Calculated properties

According to r²SCAN, Li2MgTi3Sb2Te3 in R3m has a cell volume V (hexagonal axes) of 770.9 Å³ and a number of formula units Z of 3.